{"compound": "K3Na2SnP3", "space_group": "Cmce", "system": "C on P's site, site 8f at 0 0.2 0.41, in the growth that favours it most", "method": "r²SCAN+rVV10 with HSE06 band edges", "ΔEf(q = +3) with the Fermi energy at the VBM [eV]": 2.87, "ΔEf(q = +2) with the Fermi energy at the VBM [eV]": 2.51, "ΔEf(q = +1) with the Fermi energy at the VBM [eV]": 2.54, "ΔEf(q = 0) with the Fermi energy at the VBM [eV]": 3.03, "ΔEf(q = -1) with the Fermi energy at the VBM [eV]": 4.25}
{"compound": "La₃CuSiSe₇", "space_group": "P6₃", "system": "Cu-on-La antisite, in the growth that favours it most", "method": "r²SCAN+rVV10 with HSE06 band edges", "ΔEf(q = -1) with the Fermi energy at the VBM [eV]": 2.56, "ΔEf(q = -2) with the Fermi energy at the VBM [eV]": 3.37}
{"compound": "Cu₂CdSnSe₂S₂", "space_group": "C2", "system": "Cu vacancy defect, in the growth that favours it most", "method": "r²SCAN with HSE06 band edges", "ΔEf(q = 0) with the Fermi energy at the VBM [eV]": 0.92, "ΔEf(q = -1) with the Fermi energy at the VBM [eV]": 0.96}
{"compound": "NbRhGe", "space_group": "F-43m", "system": "Ge-site B, in the growth that favours it most", "method": "r²SCAN with HSE06 band edges", "remark": "further charges may be stable", "ΔEf(q = 0) with the Fermi energy at the VBM [eV]": 3.65, "ΔEf(q = -1) with the Fermi energy at the VBM [eV]": 3.67}
{"compound": "Sr₆Y₂Ga₄O₁₅", "space_group": "C2", "system": "O-site F, site 4c at 0.07 0.64 0.69, in the growth that favours it most", "method": "r²SCAN with HSE06 band edges", "ΔEf(q = +1) with the Fermi energy at the VBM [eV]": -2.79, "ΔEf(q = 0) with the Fermi energy at the VBM [eV]": 1.74, "ΔEf(q = -1) with the Fermi energy at the VBM [eV]": 5.38}
{"compound": "sodium thiosulfate (Na₂S₂O₃)", "space_group": "P2₁/c", "system": "H interstitial, in the growth that favours it most", "method": "r²SCAN with HSE06 band edges", "ΔEf(q = +1) with the Fermi energy at the VBM [eV]": -0.56, "ΔEf(q = 0) with the Fermi energy at the VBM [eV]": 1.25, "ΔEf(q = -1) with the Fermi energy at the VBM [eV]": 4.54}
{"compound": "β-magnesium molybdate", "system": "O-site Cl, site 8j at 0.14 0.36 0.61, in the growth that favours it most", "method": "r²SCAN with HSE06 band edges", "ΔEf(q = +1) with the Fermi energy at the VBM [eV]": -1.92, "ΔEf(q = 0) with the Fermi energy at the VBM [eV]": 1.42, "ΔEf(q = -1) with the Fermi energy at the VBM [eV]": 6.07}
{"compound": "Ba₂Hf₃O₈", "space_group": "C2/m", "system": "Hf-on-Ba antisite, in the growth that favours it most", "method": "r²SCAN with HSE06 band edges", "ΔEf(q = +2) with the Fermi energy at the VBM [eV]": -6.82}
{"compound": "LiTa3O8", "space_group": "C2/c", "system": "Mn on Li's site, in the growth that favours it most", "method": "r²SCAN with HSE06 band edges", "remark": "further charges may be stable", "ΔEf(q = +5) with the Fermi energy at the VBM [eV]": -9.37, "ΔEf(q = +4) with the Fermi energy at the VBM [eV]": -8.98, "ΔEf(q = +3) with the Fermi energy at the VBM [eV]": -8.67, "ΔEf(q = +2) with the Fermi energy at the VBM [eV]": -6.77, "ΔEf(q = +1) with the Fermi energy at the VBM [eV]": -4.39}
{"compound": "Cu₂CdGeSe₂S₂", "space_group": "Fmm2", "system": "S-site F, in the growth that favours it most", "method": "r²SCAN with HSE06 band edges", "ΔEf(q = +1) with the Fermi energy at the VBM [eV]": 0.54, "ΔEf(q = -1) with the Fermi energy at the VBM [eV]": 2.47}
{"compound": "Hg₂GeO₄", "space_group": "Fddd", "system": "Hg-site La, in equilibrium with the phases into which the crystal would decompose", "method": "r²SCAN+rVV10 with HSE06 band edges", "remark": "further charges may be stable", "ΔEf(q = +1) with the Fermi energy at the VBM [eV]": -1.19, "ΔEf(q = 0) with the Fermi energy at the VBM [eV]": 1.05}
{"compound": "luzonite-type In3GaAs4", "space_group": "P-43m", "system": "As vacancy, in the growth that favours it most", "method": "r²SCAN+rVV10 with HSE06 band edges", "ΔEf(q = +3) with the Fermi energy at the VBM [eV]": 1.94, "ΔEf(q = +2) with the Fermi energy at the VBM [eV]": 2.01, "ΔEf(q = +1) with the Fermi energy at the VBM [eV]": 1.60, "ΔEf(q = 0) with the Fermi energy at the VBM [eV]": 2.18, "ΔEf(q = -1) with the Fermi energy at the VBM [eV]": 2.87}